| Compound | Symmetry | Functional | Result |
|---|---|---|---|
| Nb3Rh | Fm-3m | PET-OMAD-S (machine-learned potential) | conventional cell volume (16 atoms) 262.5 Å³; volume per atom 16.40 Å³ |
| TiCu$_2$ | P6/mmm | PET-OMat-S (machine-learned potential) | conventional cell volume 39.65 Å³; number of atoms in the cell 3 |
| Cs$_2$KCl$_3$ | Cmcm | r2SCAN+rVV10 | conventional cell volume (24 atoms) 823.4 Å³; volume per atom 34.31 Å³ |
| D019 LaAl$_3$ | - | PBEsol | conventional cell volume 173.3 Å³; number of atoms in the cell 8; volume per atom 21.67 Å³ |
| CsBaI$_3$ | Cmcm | r2SCAN+rVV10 | conventional cell volume 1012 Å³; number of atoms in the cell 20 |
| BaSiGe | Amm2 | PBEsol | conventional cell volume 156.7 Å³; number of formula units Z 2 |
| Ta$_2$NiIr | I4/mmm | r2SCAN | conventional cell volume (Z = 2) 119.8 Å³ |
| Rb$_3$WO$_3$F$_3$ | R3 | r2SCAN | conventional cell volume (hexagonal axes, 30 atoms) 571.2 Å³ |
| La$_5$As$_4$Sb | Immm | PET-OMat-S (machine-learned potential) | conventional cell volume 615.8 Å³; number of formula units Z 2 |
| Pt$_5$SSe$_5$Te$_4$ | P3m1 | PBE+D3(BJ) | conventional cell volume (15 atoms) 316.9 Å³ |
| Bi4O4I3Cl | Amm2 | r2SCAN+rVV10 | conventional cell volume 564.0 Å³; number of atoms in the cell 24; volume per atom 23.50 Å³ |
| ZrTaN$_2$ | P$\bar{6}$ | PBEsol | conventional cell volume (12 atoms) 142.9 Å³ |